TiFeLaSrO6 (F-43m, #216) / r²SCAN+U / distance to the next valence band of its spin 0.00 eV